Se<sub>2</sub>Sn<sub>2</sub>TiZr (P4mm) | MACE-MPA-0 (machine-learned potential) | volume of the unit cell 130.1 Å³ | number of formula units Z 1 | volume per atom 21.68 Å³
Al<sub>4</sub>GaGe<sub>3</sub>Te<sub>4</sub> (Pmn2<sub>1</sub>) | r²SCAN+rVV10 | volume of the unit cell 669.8 Å³ | number of formula units Z 2
Nb5Si3B (P63/mcm) | PBEsol | volume of the unit cell (Z = 2) 261.4 Å³ | volume per atom 14.52 Å³
Al<sub>8</sub>CuMo<sub>2</sub>Ni (P4/mmm) | r2SCAN | volume of the unit cell 207.6 Å³ | number of atoms in the cell 12